Formula	Symmetry	Theory	Maximum polar-mode LO frequency ω_LO [cm-1]
triclinic TlSbS₂	-	r²SCAN and r²SCAN+rVV10	350
Cs₂Li₂TiO₄	P1̄, #2	DFT (r2SCAN)	800
CaLaCuSe₃	Cmcm, #63	r²SCAN and r²SCAN+rVV10	233
CaPdTeO₆	P3̄1c, #163	DFT (r2SCAN)	696
Rb₃Ta(O₂)₄	I4̄2m, #121	DFT (r2SCAN)	885
LiCu(SO₄)F	C2/c, #15	r²SCAN and HSE06	1257
delafossite CuRhO2	R-3m	DFT (r2SCAN)	720
perite (PbBiO₂Cl)	-	DFT (r2SCAN)	561
CaZrGeO₅	P1̄, #2	DFT (r2SCAN)	850
ordered GeSe₀.₂₅S₀.₇₅	P1̄, #2	r²SCAN and r²SCAN+rVV10	325
monoclinic Dy₂O₃	-	DFT (r2SCAN)	632
AsP₂O₇	P1, #1	DFT (r2SCAN)	1330